At the r2SCAN+rVV10 level, Rb2Te3 (Pnma) shows a crystal density of 4.60 g/cm^3, an energy above the convex hull of competing phases of -22 meV atom⁻¹ and a cohesive energy per atom of 2.71 eV atom⁻¹. At the r2SCAN level, TmIr2P2 (P4/nmm) shows a crystal density of 12.95 g/cm^3, an energy above the convex hull of competing phases of 30 meV atom⁻¹ and a density of states at the Fermi level of 0.31 per eV per atom. According to PBEsol, PtNi7 (P-6m2) has a crystal density of 11.34 g/cm^3, a nearest-neighbor distance averaged over all atoms of 2.475 Å, a length of lattice vector a of 5.004 Å, a c-axis lattice parameter of 4.091 Å and an average distance from the Pt site to its 12 nearest neighbors of 2.514 Å. At the r2SCAN+U level, FeInHf2O6 (P2_1/c) shows a crystal density of 7.58 g/cm^3. According to r2SCAN, CeMo6S8 (R-3) has a crystal density of 5.79 g/cm^3. At the PBEsol level, BaSrCaMg (P4mm) (1/1 SL) shows a crystal density of 2.821 g/cm^3, a nearest-neighbor distance averaged over all atoms of 3.701 Å, a length of lattice vector a of 4.149 Å, a c-axis lattice parameter of 9.895 Å, an average nearest-neighbor distance around Ca (CN = 13) of 4.150 Å and an average nearest-neighbor distance around Sr (CN = 13) of 3.930 Å. At the r2SCAN level, FeRh2 (I4/mmm) shows a crystal density of 10.87 g/cm^3, an energy above the convex hull of competing phases of 77 meV atom⁻¹, a cohesive energy per atom of 5.26 eV atom⁻¹ and a density of states at the Fermi level of 0.85 per eV per atom. At the r2SCAN level, Th3MnSi5 (P6/mmm) shows a crystal density of 8.01 g/cm^3, an energy above the convex hull of competing phases of 2 meV atom⁻¹, a cohesive energy per atom of 5.60 eV atom⁻¹ and a density of states at the Fermi level of 0.39 per eV per atom. According to a learned potential, amorphous Al43Si34Y23 oxide has a density (d) of 3.255 g/cm^3, an atomic density of 76.615 atoms/nm³ and an average cation coordination number of 4.729. At the r2SCAN level, NbAlF5 (Immm) (remark: doubtful: a missing or small moment may come from starting with too little spin, or none) shows a crystal density of 3.928 g/cm^3, a nearest-neighbor distance averaged over all atoms of 1.825 Å, a length of lattice vector a of 3.391 Å, a lattice constant b of 6.830 Å, a c-axis lattice parameter of 7.844 Å and an average distance from the Nb site to its 6 nearest neighbors of 2.255 Å. According to r2SCAN+rVV10, a-B0.39Al0.24Si0.24P0.13Ox (remark: a learned potential made the glass) has a mass per unit volume of 2.269 g/cm^3, a Young modulus of 58.782 GPa, an average cation coordination number of 3.688, a mean bond length of 1.564 Å and a ΔE_form of -2.757 eV atom⁻¹. According to r2SCAN+rVV10, Mg2CdS3 (Cc) has a crystal density of 3.06 g/cm^3, an energy above the convex hull of competing phases of 39 meV atom⁻¹ and a cohesive energy per atom of 3.72 eV atom⁻¹. According to r2SCAN+rVV10, LuAl3O6 (C2/c) has a crystal density of 5.62 g/cm^3, an energy above the convex hull of competing phases of 55 meV atom⁻¹ and a cohesive energy per atom of 6.77 eV atom⁻¹. At the r2SCAN level, Zr3FeB4 (Pmmm) shows a crystal density of 6.47 g/cm^3, an energy above the convex hull of competing phases of 73 meV atom⁻¹, a cohesive energy per atom of 6.57 eV atom⁻¹ and a density of states at the Fermi level of 0.39 per eV per atom. According to r2SCAN, Zn3CoMn3O7 (P6_3) has a crystal density of 5.13 g/cm^3, an energy above the convex hull of competing phases of 86 meV atom⁻¹ and a cohesive energy per atom of 4.42 eV atom⁻¹. According to r2SCAN, Ge2SiO6 (C2/c) has a crystal density of 3.30 g/cm^3. At the r2SCAN level, Sc2O3 (Pbca) shows a crystal density of 3.993 g/cm^3, a nearest-neighbor distance averaged over all atoms of 2.062 Å, a length of lattice vector a of 5.332 Å, a lattice constant b of 5.557 Å, a c-axis lattice parameter of 15.49 Å and an average distance from the Sc site to its 6 nearest neighbors of 2.132 Å. In experiments on Sc2O3 (Ia-3), the density is 3.9 g/cm³. At the a learned potential level, amorphous Si63Y24La13 oxynitride with 38% N shows a density (d) of 3.976 g/cm^3, an atomic density of 75.270 atoms/nm³ and an average cation coordination number of 5.024. At the r2SCAN level, orthorhombic MgSnN2 shows a crystal density of 5.10 g/cm^3, an energy above the convex hull of competing phases of -111 meV atom⁻¹ and a cohesive energy per atom of 4.14 eV atom⁻¹. At the HSE06 level, ZnSi2C2 (R-3m) shows a crystal density of 3.87 g/cm^3 and an energy above the convex hull of competing phases of 341 meV atom⁻¹. At the r2SCAN+rVV10 level, amorphous As38Ge26Se36 (remark: a learned potential made the glass) shows a volumetric mass density of 4.59 g/cm^3. At the r2SCAN level, SrMgSi (F-43m) shows a crystal density of 2.705 g/cm^3, a nearest-neighbor distance averaged over all atoms of 3.033 Å, an average nearest-neighbor distance around Mg (CN = 4) of 3.033 Å and an average nearest-neighbor distance around Sr (CN = 4) of 3.033 Å. According to r2SCAN, Mo3Si4Ge2 (C2) has a crystal density of 7.258 g/cm^3, a nearest-neighbor distance averaged over all atoms of 2.569 Å, a length of lattice vector a of 4.650 Å, a lattice constant b of 8.077 Å, a c-axis lattice parameter of 6.645 Å and a lattice parameter β (conventional cell) of 90.24 degrees. According to r2SCAN, PbHf24Ge7O64 (P-42m) has a crystal density of 9.55 g/cm^3, an energy above the convex hull of competing phases of 23 meV atom⁻¹ and a cohesive energy per atom of 7.06 eV atom⁻¹. At the r2SCAN level, Y3HfPt4PbBi3 (P-43m) shows a crystal density of 11.67 g/cm^3, an energy above the convex hull of competing phases of 24 meV atom⁻¹, a cohesive energy per atom of 5.31 eV atom⁻¹ and a density of states at the Fermi level of 0.01 per eV per atom. According to r2SCAN, Dy2Ni2Sn (P4/mbm) has a crystal density of 9.58 g/cm^3, an energy above the convex hull of competing phases of 20 meV atom⁻¹ and a density of states at the Fermi level of 0.55 per eV per atom. According to r2SCAN, Hf6ScInN2 (Amm2) has a crystal density of 11.48 g/cm^3, a nearest-neighbor distance averaged over all atoms of 2.372 Å, a length of lattice vector a of 9.474 Å, a lattice constant b of 3.222 Å, a c-axis lattice parameter of 11.93 Å and an average nearest-neighbor distance around In (CN = 11) of 3.130 Å. According to PBEsol, LiYGe (P-62m) has a crystal density of 4.71 g/cm^3, an energy above the convex hull of competing phases of -76 meV atom⁻¹ and a density of states at the Fermi level of 0.07 per eV per atom. According to r2SCAN, TaNb2Mn9 (R-3m) has a crystal density of 8.35 g/cm^3. At the r2SCAN+rVV10 level, RaSrNI (R-3m) shows a crystal density of 6.28 g/cm^3, an energy above the convex hull of competing phases of 17 meV atom⁻¹ and a cohesive energy per atom of 3.69 eV atom⁻¹. According to r2SCAN+rVV10, Ge2Se3 (C2) has a crystal density of 4.55 g/cm^3 and a cohesive energy per atom of 3.49 eV atom⁻¹. At the r2SCAN level, AgNi4O5 (C2/m) shows a crystal density of 7.26 g/cm^3, an energy above the convex hull of competing phases of 124 meV atom⁻¹, a cohesive energy per atom of 4.47 eV atom⁻¹ and a density of states at the Fermi level of 0.14 per eV per atom.